Simulation summary

Within r2SCAN, Ca2Pd4Sn3Sb [P-4m2, #115] is found to have a states at the Fermi level per eV per atom of its element (Ca 3d) of 0.34, a states at the Fermi level per eV per atom of its element (Pd 4d) of 0.24, a states at the Fermi level per eV per atom of its element (Sn 5s) of 0.065, a states at the Fermi level per eV per atom of its element (Sn 5p) of 0.55, a states at the Fermi level per eV per atom of its element (Sb 5s) of 0.061 and a states at the Fermi level per eV per atom of its element (Sb 5p) of 0.34.